Al1 Ba1 La1 O4 (space group P212121); r2SCAN, on the structure from HSE06, of the electrons alone, at long wavelengths; refractive index n (r2SCAN) 1.960; birefringence Δn (r2SCAN) 0.048